Computed values

- LiVPO5 (C2/m): revTPSS calculated band-gap energy 0.5 eV